formula, space group, functional, theoretical bandgap energy [eV]
NbRuV, #129, DFT-r2SCAN, 0.00